Calculated properties

Task: estimate the rVV10 result for a nanosheet of Li2PdBr6 (space group #162) (N = 3 layers).
Answer: surface EA 6.04 eV

Task: estimate the r2SCAN+rVV10 result for non-crystalline Ga19Ge25Te10Se46 (remark: a learned potential made the glass).
Answer: electronic dielectric constant 10.6 and ε(0) 18.6